r2SCAN+rVV10 gives CuNiSbS3 (P212121) a total magnetic moment of 0.00 μB per formula unit.